Calculated properties

crystal	space group	theory	remark	result
KNaLiNiO2	I-4m2	AM05	another spin order may be lower	net moment 1.00 μB per formula unit
monoclinic Mn₃BaO₆	C2/m	PBE+U	-	net magnetic moment 11.0 μB per formula unit